amorphous Ta58Si25Hf17 oxide; r2SCAN+rVV10 (remark: a learned potential made the glass); average Born effective charge of Hf: 4.97 e; average Born effective charge of O: -2.22 e; average Born effective charge of Si: 3.81 e; average Born effective charge of Ta: 5.65 e
tetragonal LaAgF4 (P4/mmm); DFT (PBEsol) (remark: without LO-TO splitting); highest phonon wavenumber at q = 0 (without LO–TO splitting): 373 cm^-1